Crystal	Symmetry	Theory	Result
In7As5Te3	R3m, rhombohedral	r²SCAN+rVV10	volume 30.4 Å³/atom
CaIn2Ge	P4/mmm, tetragonal	r2SCAN	nearest neighbours (Ca–Ge) 3.13 Å; nearest neighbours (In–In) 3.13 Å